DFT results

When BaSr6Mg6 (Immm) is calculated with r²SCAN, the interband contribution to ε2 at 0.5 eV is 89, the interband contribution to ε2 at 0.75 eV is 39, the interband contribution to ε2 at 1 eV is 23, the interband contribution to ε2 at 1.25 eV is 12, the interband contribution to ε2 at 1.5 eV is 7.8 and the interband contribution to ε2 at 2 eV is 6.0.

When NaBi2VO6 (Cc, no. 9) is calculated with r2SCAN+rVV10, the shear modulus is 22 GPa and the Young's modulus of elasticity is 59 GPa.